{"compound": "Ta2NbW3C3", "space_group": "P3m1", "method": "HSE06 hybrid DFT", "remark": "doubtful: it includes the strain energy of another functional's geometry", "formation energy [eV/atom]": -0.41}